Calculated properties

Within PET-MAD-S 1.6 (machine-learned potential), orthorhombic PbMg2ZnSeTe3 (Amm2) is found to have a volume of the conventional unit cell (16 atoms) of 431.6 Å³. tetragonal TiCo2Al3 (P4/mmm) was studied in PBEsol, where its unit-cell volume equals 76.38 Å³ and its number of formula units Z equals 1. Within HSE06, rhombohedral Sc4CoAu2Ga (R-3m) is found to have a volume of the unit cell (hexagonal axes, 24 atoms) of 439.5 Å³. monoclinic Li2Al2SiS6 (Cc) was studied in r²SCAN+SOC, where its cell volume V (Z = 4) equals 908.3 Å³ and its volume per atom equals 20.64 Å³. tetragonal MoSiC2 (P-4m2) was studied in SevenNet-l3i5 (machine-learned potential) (remark: doubtful: it relaxed to a cell whose proportions differ from the given one's by over 8%), where its unit-cell volume equals 45.81 Å³ and its number of atoms in the cell equals 4. Within r2SCAN, tetragonal Ti2CoAl2 (I4mm) is found to have a conventional cell volume of 144.5 Å³, a number of formula units Z of 2 and a volume per atom of 14.45 Å³. Within HSE06, FeS (P63/mmc) (remark: doubtful: a missing or small moment may come from starting with too little spin, or none) is found to have a unit cell volume of 52.37 Å³, a number of atoms in the cell of 4 and a volume per atom of 13.09 Å³. Within r²SCAN+rVV10, Fe2NbIn (Fm-3m) is found to have a unit-cell volume of 241.0 Å³ and a number of formula units Z of 4. Within r2SCAN, Cu4NiAl5 (P4/mmm) is found to have a cell volume V (10 atoms) of 126.4 Å³. PtS2Cl2 (C2/m) was studied in PET-OMAD-S+D3(BJ) (machine-learned potential), where its unit cell volume (Z = 2) equals 191.6 Å³ and its volume per atom equals 19.16 Å³. monoclinic SrCaMnAlO5 (Cm) was studied in r²SCAN+U+rVV10, where its cell volume equals 447.5 Å³, its number of atoms in the cell equals 36 and its volume per atom equals 12.43 Å³. Within r2SCAN, trigonal Al6NP4As (P3m1) is found to have a cell volume (12 atoms) of 229.0 Å³ and a volume per atom of 19.08 Å³. trigonal PtTe5 (P-3m1) was studied in r²SCAN+rVV10, where its unit cell volume equals 171.4 Å³ and its number of atoms in the cell equals 6. Within PET-MAD-S 1.6 (machine-learned potential), monoclinic Pt2SeTe3 (Pm) is found to have a unit cell volume (6 atoms) of 153.1 Å³. Within PBEsol, monoclinic InScO3 (C2/m) is found to have a volume of the unit cell (20 atoms) of 252.0 Å³. Within PET-MAD-S 1.6 (machine-learned potential), orthorhombic Ag3Cu2 (Fmmm) is found to have a cell volume of 300.1 Å³, a number of formula units Z of 4 and a volume per atom of 15.00 Å³. Within r²SCAN+rVV10, tetragonal RbTcF5 (P4/mmm) is found to have a unit cell volume (7 atoms) of 126.9 Å³. NaYOsH6 (F-43m) was studied in MACE-MPA-0 (machine-learned potential), where its volume of the conventional unit cell equals 351.4 Å³, its number of atoms in the cell equals 36 and its volume per atom equals 9.760 Å³. Within LDA, tetragonal Rb3Mn2Br7 (I4/mmm) (remark: not the ground state) is found to have a unit cell volume (24 atoms) of 710.8 Å³ and a volume per atom of 29.62 Å³. Within r²SCAN+U, monoclinic NiHf2O5 (Pc) is found to have a cell volume (64 atoms) of 743.7 Å³. Within PET-MAD-S 1.6 (machine-learned potential), orthorhombic NbRh (Pmma) is found to have a unit cell volume of 63.03 Å³ and a number of formula units Z of 2. BaWO3 (Pm-3m) was studied in r²SCAN-L, where its cell volume (5 atoms) equals 66.84 Å³. Within r²SCAN+U, monoclinic AgCrO2F2 (P21/m) is found to have a volume of the conventional unit cell (Z = 2) of 149.4 Å³. Within r2SCAN, tetragonal SrZnAl2Si (I4mm) is found to have a unit cell volume of 200.0 Å³, a number of atoms in the cell of 10 and a volume per atom of 20.00 Å³.